formula & symmetry & functional & bulk modulus [GPa] \\
\hline
Bi$_{3}$O$_{4}$Cl & P4/mmm & DFT (PBEsol) & 72 \\